DFT results

Crystal	Symmetry	Case	measured	Theory	Remark	Result
YbTaO4	P2/c, #13	at 600 K	-	DFT-r2SCAN	-	median free path ℓ of the phonons that carry heat 8.6 nm; median group speed of heat-conducting phonon modes 2.6 km s⁻¹; median relaxation time τ of the heat carriers 3.5 ps
HfZr2TaN	P4/mmm	-	-	DFT-r2SCAN	-	real part ε1 of the complex permittivity for 633 nm light -0.66; imaginary part of the relative permittivity at 633 nm 22
HfZr3Sb2As2	P3m1, #156	-	-	r2SCAN+SOC	-	volume per atom 22 Å³ per atom
K(HF)(H2PO4)	P21/c	holes	-	r2SCAN+SOC	The holes are so heavy that they may hop rather than move in bands, which the calculation assumes	Seebeck coefficient at room temperature and a carrier concentration of 1e+18 cm⁻³ 836 μV K⁻¹; Seebeck coefficient at room temperature and a carrier concentration of 1e+19 cm⁻³ 637 μV K⁻¹; Seebeck coefficient at room temperature and a carrier concentration of 1e+20 cm⁻³ 438 μV K⁻¹; Seebeck coefficient at room temperature and a carrier concentration of 1e+21 cm⁻³ 237 μV K⁻¹
MgCrSiO5	C2/c	-	-	r2SCAN+U	-	largest on-site spin moment (sphere-integrated) 1.76 μB; energy of the lowest competing magnetic order relative to the lowest altermagnetic order -44 meV per magnetic atom
MgZnSSe	R3m, #160	-1.5% biaxial strain in the (10-10) plane	-	CHGNet 0.3.0 (machine-learned potential)	-	E_strained − E_unstrained 1.991 meV atom⁻¹; average in-plane stress (tensile positive) -0.788 GPa
La3Co7Al2	R-3m	-	-	DFT-r2SCAN	-	ρλ along the worst axis 33.8 ×10⁻¹⁶ Ω m²
CsScCdBr6	P312, #149	(11-20) face, 7.0 Å film	-	HISS	-	surface ionization potential 8.3 eV
LuAlO3	R3c, #161	-	-	DFT-r2SCAN	-	total magnetic moment per atom 0.0 μ_B/atom
Sc4Zn3Si	R-3m, #166	-	-	DFT-r2SCAN	-	unscreened plasma energy of the conduction electrons 3.05 eV; energy of the lowest plasmon mode 14.26 eV; solar energy absorption of an opaque layer 48 %; visible light transmittance of a 10 nm film 24 %; width of the hyperbolic region 0.00 eV; mean imaginary part of the interband dielectric function from 800 to 2500 nm 23
Zn3In2F8	C2/m, #12	-	-	r2SCAN+rVV10, averaged at 300 K	-	average hole effective mass 1.67 m_0
Zr3Ru5Si2	P4/mbm	-	-	DFT-r2SCAN	-	real part ε1 of the complex permittivity for 633 nm light 16; imaginary part of the relative permittivity at 633 nm 26
Sn2PtS6	C2/m, #12	-	-	r2SCAN+rVV10	-	lowest optical phonon frequency at Γ (imaginary shown as negative) 66.80 cm^-1
MgCu5Ge2	P4/mmm, #123	-	-	DFT-r2SCAN	-	R(450 nm) 61 %; R(550 nm) 60 %; R(633 nm) 56 %; R(650 nm) 55 %
AgAlTe2	I-42d	-	-	ensemble Monte Carlo (on r2SCAN's valleys corrected by HSE06)	-	percentage fall in electron velocity from its maximum on doubling the field 34 %; peak electron drift velocity 1.58 10⁷ cm/s; field strength at which the electron drift velocity rises to 90% of its maximum 12 kV/cm; longitudinal electron mobility (∥ E, Monte Carlo) 1500 cm2/V·s; electric field at peak electron drift velocity 16 kV/cm; average electron energy at 100 kV/cm 0.555 eV
Y5Ti3N8	R-3m	-1.6% uniaxial strain along [1-100]	-	N12	-	average DOS within approximately ±0.4 eV of the Fermi level 0.275 states/eV per atom; E_strained − E_unstrained 3.423 meV atom⁻¹; uniaxial normal stress (compression negative) -5.543 GPa
PtSnTe	Pca21, #29	N-for-Te substitution (NTe), in the growth that favours it most	-	r2SCAN with HSE06 band edges	further charges may be stable	charge-state +1 formation energy (EF at the VB maximum) 5.04 eV; charge-state -1 formation energy (EF at the VB maximum) 5.11 eV
CuPt-type InGaP2	-	+2% biaxial strain in the (10-10) plane	unstrained Ga0.5In0.5P (CuPt-ordered, R3m): band gap 1.85 eV (298 K, ordered alloy, smallest gap observed)	DFT-HSE06	-	theoretical minimum vertical band gap 1.242 eV
In2BiP	I-42d	-	-	r2SCAN+rVV10	-	G 23.9 GPa; Young's modulus (Y) 62.2 GPa; Poisson's ratio σ 0.30; crystal density 6.29 g/cc; B 51.3 GPa; A^U 0.66
Be2Si7S16	I-42m, #121	-	-	DFT-HSE06	-	volume per atom 23 Å³ per atom
Hf2Cu2SnSiAs2	P-4m2, #115	-	-	DFT-HSE06	-	theoretical E_gap 0.0 eV
NaBaScSi2O7	P21/m, #11	-	-	DFT-r2SCAN	-	theoretical E_gap 5.4 eV
FePd8Au2	C2/m, #12	-	-	DFT-r2SCAN	-	saturation magnetisation μ_0M_s 0.40 T; spin polarisation at the Fermi level -65 %
MgS	Pm-3n, #223	-	MgS (Fm-3m): cohesive energy 185 kcal/mol, or 4.01 eV per atom (six-coordinate structure), density 2.68 g/cm³ (pycnometry)	r2SCAN+rVV10	-	E above hull 173 meV atom⁻¹; cohesive energy Ec 3.97 eV atom⁻¹; crystal density 1.69 g/cc
Pd4CuAu	P4/mmm	-	-	DFT-r2SCAN	-	incompressibility 176 GPa
ZnSc2GaZrN5	P3m1, #156	-	-	DFT-r2SCAN	-	volume per atom 12 Å³ per atom
BaSrCaBr6	P-31c	-	-	r2SCAN+rVV10 shifted to the HSE06 gap	-	direct absorption onset at α = 1 μm⁻¹ 6.04 eV; theoretical absorption edge offset above Eg 0.22 eV; direct absorption onset at α = 10 μm⁻¹ 6.52 eV; direct-transition absorption coefficient α(589 nm) 0.00 per μm; ideal solar conversion efficiency of a 0.5 micron thick PV cell without phonon-assisted absorption 0.0 %
VRh	Pmma	on the lattice of CrRh	-	DFT-PBEsol	-	lowest optical phonon frequency at Γ (imaginary shown as negative) 99.12 cm^-1
SrIrPdSi2	I-4m2, #119	-	-	DFT-r2SCAN	-	plasma frequency 4.54 eV; √⟨v_F²⟩ 5.00 ×10⁵ m/s; product of electrical resistivity ρ and carrier mean free path λ 12.9 ×10⁻¹⁶ Ω m²; ħω_p,min 4.08 eV; largest principal plasma frequency 4.75 eV; ρ0λ along the best axis 11.2 ×10⁻¹⁶ Ω m²
Ga8As7P	F-43m, #216	Mn-for-Ga substitution (MnGa), site 16e at 0.13 0.13 0.13	-	r2SCAN with HSE06 band edges	further charges may be stable	(0/-) level relative to the valence band maximum 0.27 eV; (0/-) level's depth below the conduction band minimum 1.22 eV
OsOCl2	Immm, #71	isolated sheet, 3 layers	-	rev-vdW-DF2	-	cleavage energy 0.3 J/m2
SnO2	Fd-3m, #227	-	-	DFT-r2SCAN	-	total magnetic moment per atom 0.0 μ_B/atom